Simulation summary

At the DFT-r2SCAN level, Li₃Al(BO₃)₂ in P1̄ (at T = 300 K) shows a phonon thermal conductivity of 5.3 W/m-K, a κ_lat without phonon-isotope scattering of 5.4 W/m-K, a lattice thermal conductivity κL for 100 nm grains of 3.9 W/m-K, a lattice thermal diffusivity of 2.0 mm²/s, a CV/V of 2.65 MJ/(m³ K) and a heat-capacity-weighted phonon–phonon linewidth in per cent of frequency of 2.6.
According to DFT-r2SCAN, PrAlO3 in Pm-3m (remark: 4f levels left out) has a calculated smallest direct band-gap energy Eg,dir of 3.78 eV.
At the DFT-r2SCAN level, CrB-type YSi in Cmcm shows a one-dimensional rms displacement of Y atoms at 0 K of 0.037 Å and a one-dimensional rms displacement of Si atoms at 0 K of 0.050 Å.
According to DFT-r2SCAN, TiPdCd in P4/nmm has a density of states at the Fermi level of 0.62 per eV per atom.
According to DFT-r2SCAN, NiPt₅Al₂ in Pbam has a mean Bader atomic volume of nickel of 10.4 Å^3, a mean Bader atomic volume of platinum of 18.6 Å^3 and a mean Bader atomic volume of aluminum of 5.0 Å^3.
At the DFT-HSE06 level, a random solid solution of Cu₂HgSnTe₂S₂ in I4̄2m shows a calculated bandgap of 0.46 eV.
At the DFT-PBEsol level, Al3SbO7 in R3m shows a static k value of 12.0.
At the r2SCAN+rVV10 level, Y₂BiO₅ in P1 shows a total magnetic moment per atom of 0.00 μB per atom.
According to DFT-r2SCAN, MoO₃ in Pna2₁ (at T = 600 K) has a phonon thermal conductivity in the a direction inside one 100 nm grain of 2.3 W/m-K, a lattice contribution to the thermal conductivity along b within one grain of size 100 nm of 1.9 W/m-K and a lattice thermal conductivity along the c axis within a single 100 nm grain of 4.2 W/m-K.
At the DFT-HSE06 level, Cs2CdSbH in P21/m (on the lattice of Cs2CdAsH) shows a calculated lowest direct band-gap energy E_dir of 1.743 eV, a hole effective mass (harmonic mean over directions) of 0.347 m0 and a median of the optical transition energies of 4.365 eV.
At the DFT-r2SCAN level, ordered Sn₀.₅Ge₂.₅N₄ in F4̄3m (lattice parameters set to SnSi₅N₈ values) shows a B0 of 430 GPa.
At the DFT-PBEsol level, CoNiP in P4/nmm ((100) plane strained biaxially by +3%, remaining dimensions unchanged) (remark: doubtful: the average over energy may be far from the value at the Fermi level itself, and can even change the other way) shows an average DOS within approximately ±0.2 eV of the Fermi level of 0.247 states/eV per atom.